First-principles data

With r2SCAN+U, we obtain for Ni2ZnO4 (space group P1) a CBM effective mass of 1.70 m_0.
With r2SCAN+D3(BJ), we obtain for ordered Hf0.25Zr0.75Br2 (space group R3m) a CBM effective mass of 0.61 m_0.